Computed values

Compound  Symmetry  Functional  Result
BiCoSe2  R-3m  r2SCAN  energy above hull (E_hull) 69 meV per atom; atomization energy per atom 3.29 eV/atom; DOS at the Fermi level 0.16 per eV per atom; bare electronic specific heat coefficient γ 1.52 mJ/(mol K²); mass density 7.84 g cm⁻³; heat of formation with spin-orbit effects included -0.266 eV/atom
Zr2Rh3Cd  P-3m1  r2SCAN  energy above hull (E_hull) 0.0 meV per atom; atomization energy per atom 5.56 eV/atom; DOS at the Fermi level 0.76 per eV per atom; bare electronic specific heat coefficient γ 10.74 mJ/(mol K²); mass density 9.79 g cm⁻³
HfNiAl  P-62m  r2SCAN  energy above hull (E_hull) 0.0 meV per atom; atomization energy per atom 5.54 eV/atom; DOS at the Fermi level 0.30 per eV per atom; bare electronic specific heat coefficient γ 2.13 mJ/(mol K²); mass density 9.48 g cm⁻³; heat of formation with spin-orbit effects included -0.676 eV/atom
NaNiPaTe3  P21/m  r2SCAN+rVV10  energy above hull (E_hull) 69 meV per atom; atomization energy per atom 4.21 eV/atom; DOS at the Fermi level 0.30 per eV per atom; bare electronic specific heat coefficient γ 4.32 mJ/(mol K²); mass density 6.73 g cm⁻³; heat of formation with spin-orbit effects included -0.820 eV/atom
Fe2Rh9Pd  P4/mmm  r2SCAN  energy above hull (E_hull) 47 meV per atom; atomization energy per atom 5.24 eV/atom; DOS at the Fermi level 1.15 per eV per atom; bare electronic specific heat coefficient γ 32.6 mJ/(mol K²); mass density 11.59 g cm⁻³
Ba2Pt6GaSi  R-3m  r2SCAN  energy above hull (E_hull) 32 meV per atom; atomization energy per atom 5.42 eV/atom; DOS at the Fermi level 0.52 per eV per atom; bare electronic specific heat coefficient γ 12.2 mJ/(mol K²); mass density 12 g cm⁻³; heat of formation with spin-orbit effects included -0.818 eV/atom
NbV14W  Cmmm  r2SCAN  energy above hull (E_hull) 27 meV per atom; atomization energy per atom 4.99 eV/atom; DOS at the Fermi level 1.14 per eV per atom; bare electronic specific heat coefficient γ 43.2 mJ/(mol K²); mass density 7.37 g cm⁻³; heat of formation with spin-orbit effects included -0.002 eV/atom
Ag3MnCl2F6  C2/m  r2SCAN+U  energy above hull (E_hull) 0.0 meV per atom; DOS at the Fermi level 0.32 per eV per atom; bare electronic specific heat coefficient γ 8.9 mJ/(mol K²); mass density 4.95 g cm⁻³
Ir3Ga  I4/mmm  r2SCAN  energy above hull (E_hull) 67 meV per atom; atomization energy per atom 6.21 eV/atom; DOS at the Fermi level 0.45 per eV per atom; bare electronic specific heat coefficient γ 4.20 mJ/(mol K²); mass density 18.96 g cm⁻³; heat of formation with spin-orbit effects included -0.145 eV/atom
SmNiGa2  Cmmm  r2SCAN  energy above hull (E_hull) 0.0 meV per atom; DOS at the Fermi level 0.51 per eV per atom; bare electronic specific heat coefficient γ 4.80 mJ/(mol K²); mass density 7.87 g cm⁻³
BaSrGa4  P6/mmm  r2SCAN  energy above hull (E_hull) 2 meV per atom; atomization energy per atom 3.12 eV/atom; DOS at the Fermi level 0.50 per eV per atom; bare electronic specific heat coefficient γ 7.02 mJ/(mol K²); mass density 5.12 g cm⁻³
manganese diselenide (MnSe2)  Cmce  r2SCAN+rVV10  energy above hull (E_hull) 7 meV per atom; atomization energy per atom 3.63 eV/atom; DOS at the Fermi level 0.26 per eV per atom; bare electronic specific heat coefficient γ 1.86 mJ/(mol K²); mass density 5.50 g cm⁻³
SrLa12Co6  Im-3  r2SCAN  energy above hull (E_hull) 90 meV per atom; atomization energy per atom 4.04 eV/atom; DOS at the Fermi level 0.78 per eV per atom; bare electronic specific heat coefficient γ 35.0 mJ/(mol K²); mass density 6.25 g cm⁻³
Ba6PdAg2Au  P21/c  r2SCAN  energy above hull (E_hull) 28 meV per atom; atomization energy per atom 2.93 eV/atom; DOS at the Fermi level 0.66 per eV per atom; bare electronic specific heat coefficient γ 15.5 mJ/(mol K²); mass density 5.27 g cm⁻³; heat of formation with spin-orbit effects included -0.379 eV/atom
Sc3CoNi2  P4/mmm  r2SCAN  energy above hull (E_hull) 4 meV per atom; atomization energy per atom 4.77 eV/atom; DOS at the Fermi level 0.49 per eV per atom; bare electronic specific heat coefficient γ 7.02 mJ/(mol K²); mass density 5.52 g cm⁻³
Mg2Pt5GaB2  P4/mbm  r2SCAN  energy above hull (E_hull) 55 meV per atom; atomization energy per atom 5.30 eV/atom; DOS at the Fermi level 0.33 per eV per atom; bare electronic specific heat coefficient γ 7.7 mJ/(mol K²); mass density 13.54 g cm⁻³; heat of formation with spin-orbit effects included -0.564 eV/atom
La2ZrPt3Si4  P-4m2  r2SCAN  energy above hull (E_hull) 62 meV per atom; atomization energy per atom 6.05 eV/atom; DOS at the Fermi level 0.37 per eV per atom; bare electronic specific heat coefficient γ 8.8 mJ/(mol K²); mass density 9.18 g cm⁻³; heat of formation with spin-orbit effects included -1.119 eV/atom
Mg2SnN  P63/mmc  r2SCAN  energy above hull (E_hull) 58 meV per atom; atomization energy per atom 3.43 eV/atom; DOS at the Fermi level 0.24 per eV per atom; bare electronic specific heat coefficient γ 2.24 mJ/(mol K²); mass density 4.46 g cm⁻³; heat of formation with spin-orbit effects included -0.568 eV/atom
AgIn4Bi  C2/m  r2SCAN  energy above hull (E_hull) 109 meV per atom; atomization energy per atom 2.41 eV/atom; DOS at the Fermi level 0.38 per eV per atom; bare electronic specific heat coefficient γ 5.28 mJ/(mol K²); mass density 8.12 g cm⁻³; heat of formation with spin-orbit effects included 0.042 eV/atom
CoIn2TeO8  Cmmm  r2SCAN+U  energy above hull (E_hull) 147 meV per atom; DOS at the Fermi level 0.20 per eV per atom; bare electronic specific heat coefficient γ 5.6 mJ/(mol K²); mass density 6.43 g cm⁻³; heat of formation with spin-orbit effects included -1.360 eV/atom
Y3Mg3Au2Al  P-62m  r2SCAN  energy above hull (E_hull) 45 meV per atom; atomization energy per atom 3.68 eV/atom; DOS at the Fermi level 0.69 per eV per atom; bare electronic specific heat coefficient γ 14.76 mJ/(mol K²); mass density 6.09 g cm⁻³; heat of formation with spin-orbit effects included -0.602 eV/atom
Co2Rh3Pt4  C2/m  r2SCAN  energy above hull (E_hull) 35 meV per atom; atomization energy per atom 5.45 eV/atom; DOS at the Fermi level 0.89 per eV per atom; bare electronic specific heat coefficient γ 18.90 mJ/(mol K²); mass density 15.79 g cm⁻³; heat of formation with spin-orbit effects included -0.062 eV/atom
Y4NiGe8  Pmm2  r2SCAN  energy above hull (E_hull) 16 meV per atom; atomization energy per atom 4.71 eV/atom; DOS at the Fermi level 0.31 per eV per atom; bare electronic specific heat coefficient γ 9.4 mJ/(mol K²); mass density 6.28 g cm⁻³
La2Co4Ge3As  P4mm  r2SCAN  energy above hull (E_hull) 60 meV per atom; atomization energy per atom 4.72 eV/atom; DOS at the Fermi level 0.60 per eV per atom; bare electronic specific heat coefficient γ 14.0 mJ/(mol K²); mass density 7.78 g cm⁻³
HfPt6Sn  P4/mmm  r2SCAN  energy above hull (E_hull) 0.0 meV per atom; atomization energy per atom 6.25 eV/atom; DOS at the Fermi level 0.23 per eV per atom; bare electronic specific heat coefficient γ 4.24 mJ/(mol K²); mass density 18.79 g cm⁻³; heat of formation with spin-orbit effects included -0.748 eV/atom
BaLaMg10  Pmmm  r2SCAN  energy above hull (E_hull) 21 meV per atom; atomization energy per atom 2.00 eV/atom; DOS at the Fermi level 0.55 per eV per atom; bare electronic specific heat coefficient γ 15.7 mJ/(mol K²); mass density 2.59 g cm⁻³
Nb6CuGa  Pm-3  r2SCAN  energy above hull (E_hull) 71 meV per atom; atomization energy per atom 5.74 eV/atom; DOS at the Fermi level 1.25 per eV per atom; bare electronic specific heat coefficient γ 23.60 mJ/(mol K²); mass density 8.48 g cm⁻³
Y3Co2Pd  P4/mmm  r2SCAN  energy above hull (E_hull) 7 meV per atom; atomization energy per atom 4.70 eV/atom; DOS at the Fermi level 0.39 per eV per atom; bare electronic specific heat coefficient γ 5.58 mJ/(mol K²); mass density 6.75 g cm⁻³
La8PtSn2  C2/m  r2SCAN  energy above hull (E_hull) 54 meV per atom; atomization energy per atom 4.58 eV/atom; DOS at the Fermi level 0.92 per eV per atom; bare electronic specific heat coefficient γ 23.9 mJ/(mol K²); mass density 7.12 g cm⁻³; heat of formation with spin-orbit effects included -0.606 eV/atom
SrSc2Ga4  Immm  r2SCAN  energy above hull (E_hull) 86 meV per atom; atomization energy per atom 3.59 eV/atom; DOS at the Fermi level 0.54 per eV per atom; bare electronic specific heat coefficient γ 8.82 mJ/(mol K²); mass density 4.93 g cm⁻³
TiTa3  P4/mmm  r2SCAN  energy above hull (E_hull) 63 meV per atom; atomization energy per atom 7.08 eV/atom; DOS at the Fermi level 1.32 per eV per atom; bare electronic specific heat coefficient γ 12.40 mJ/(mol K²); mass density 13.75 g cm⁻³; heat of formation with spin-orbit effects included 0.048 eV/atom
KScCu2P2  P-3m1  r2SCAN  energy above hull (E_hull) 0.0 meV per atom; atomization energy per atom 4.04 eV/atom; DOS at the Fermi level 0.19 per eV per atom; bare electronic specific heat coefficient γ 2.70 mJ/(mol K²); mass density 4.02 g cm⁻³